Computed values

[r2SCAN+D3] zinc-blende CuI: TO phonon at Γ = 138 cm⁻¹; vs experiment: zone-centre TO phonon 126 cm⁻¹ (zincblende, k = 0)